| formula | space group | functional | remark | result |
|---|---|---|---|---|
| TiOs2Sn intermetallic | Fm-3m, cubic | GGA-PBEsol | - | conventional cell volume 245.7 Å³; number of formula units Z 4; volume per atom 15.36 Å³ |
| CaPt2GaSn intermetallic | P4/nmm, tetragonal | r²SCAN | - | conventional cell volume 205.7 Å³; number of atoms in the cell 10; volume per atom 20.57 Å³ |
| CuAu-ordered Ga2PAs | P-4m2, tetragonal | PET-OMat-S (machine-learned potential) | - | conventional cell volume 89.15 Å³; number of formula units Z 1 |
| DyPd2Pb intermetallic | Fm-3m, cubic | TM | - | conventional cell volume (Z = 4) 313.8 Å³ |
| RePtNiGa intermetallic | F-43m, cubic | GGA-PBE | not the ground state | conventional cell volume 229.3 Å³; number of formula units Z 4 |
| IrB (iridium boride) | Pnma, orthorhombic | BEEF-vdW | doubtful | conventional cell volume 92.36 Å³; number of atoms in the cell 8 |
| vacancy-ordered double perovskite Rb2PdBr6 | Fm-3m, cubic | r2SCAN+rVV10 | - | conventional cell volume 1099 Å³; number of atoms in the cell 36 |
| MoNiSi2 (molybdenum nickel silicide) | P2_1, monoclinic | GGA-PBEsol | - | conventional cell volume (Z = 2) 102.5 Å³; volume per atom 12.82 Å³ |
| Fe3Al intermetallic | Fm-3m, cubic | EAM (force field) | - | conventional cell volume (Z = 4) 200.6 Å³ |
| diamond-cubic Ge | - | Tersoff (force field) | - | conventional cell volume 181.0 Å³; number of atoms in the cell 8; volume per atom 22.63 Å³ |
| α-quartz GeO2 | - | GGA-PBE | - | conventional cell volume (Z = 3) 127.6 Å³ |
| In3Ga4Sb3As4 | R3m, rhombohedral | PET-MAD-S 1.6 (machine-learned potential) | - | conventional cell volume (hexagonal axes) 1170 Å³; number of formula units Z 3; volume per atom 27.85 Å³ |